When V2Ni13 (P-1, triclinic) is calculated with r2SCAN meta-GGA, the unit cell volume (15 atoms) is 159.5 Å³. We ran r2SCAN meta-GGA on Li2ClI (I-42d) and found that its conventional cell volume is 418.6 Å³ and its number of formula units Z is 4. When Tl3Pu2VSe6 (C2/m, monoclinic) is calculated with r2SCAN+rVV10, the unit cell volume (24 atoms) is 659.0 Å³. When argutite (germanium(IV) oxide) is calculated with DFT (PBEsol), the volume of the conventional unit cell (Z = 2) is 56.55 Å³.